Task: estimate the MACE-MPA-0 (machine-learned potential) result for SnIrO4 (No. 109).
Answer: unit cell volume (Z = 4) 286.5 Å³

Q: What does r2SCAN give for Ti3Pd2AuBN2 (No. 164)?
A: The unit cell volume (Z = 2) is 214.7 Å³.